## Ra₂PO₂N₂H (P2₁2₁2₁, No. 19)
r2SCAN+D4 results
unit cell volume: 490.6 Å³
number of formula units Z: 4

## Nb6C5N (P-31m)
r2SCAN meta-GGA results
unit cell volume: 133.3 Å³
number of atoms in the cell: 12
volume per atom: 11.11 Å³